Calculated properties

At the r2SCAN, with independent particles level, MnNi15Ge4 in P4/mmm shows an extinction coefficient k of the film at 193 nm of 2.09 and a Re(ñ) of the film at 193 nm of 1.59.
At the r2SCAN, with independent particles level, monoclinic Tm$_{2}$Cr$_{2}$C$_{3}$ in No. 12 shows an extinction coefficient k of the film at 193 nm of 1.80 and a Re(ñ) of the film at 193 nm of 1.80.
According to r2SCAN with the gap of HSE06, with independent particles, trigonal GeBrCl in No. 156 has an extinction coefficient k of the film at 193 nm of 2.05 and a Re(ñ) of the film at 193 nm of 1.96.